First-principles data

Sc$_{3}$Zr$_{3}$FeBi$_{2}$ [P-62m, hexagonal]
functional: r2SCAN
energy above hull (E$_{hull}$): 53 meV atom⁻¹
cohesive energy: 4.67 eV atom⁻¹
DOS(E$_{F}$): 0.52 per eV per atom
bare electronic specific heat coefficient γ: 11.07 mJ/(mol K²)
ρ: 7.04 g/cc
formation enthalpy with spin-orbit coupling: -0.383 eV atom⁻¹

Cu$_{3}$AuIn$_{8}$ [Pm-3m, cubic]
functional: PET-OMAD-S (machine-learned potential)
mean linear expansion coefficient α at 300 K: 21.68 ppm/°C
Grüneisen constant γ at 300 K: 2.245
isobaric heat capacity C$_{p}$ at T = 300 K: 304.7 J/(mol K)
standard entropy at 298.15 K: 524.6 J/(mol K)

ZrNbAl [P6$_{3}$/mmc, hexagonal]
functional: PET-MAD, harmonic, at constant volume, on a structure that the potential relaxed and DFT didn't
harmonic heat capacity at 298 K by a learned potential: 68.4 J/(mol K)

imiterite Ag$_{2}$HgS$_{2}$
functional: r²SCAN+rVV10, harmonic, at constant volume
harmonic heat capacity C$_{V}$ at 298 K (r2SCAN): 118.0 J/(mol K)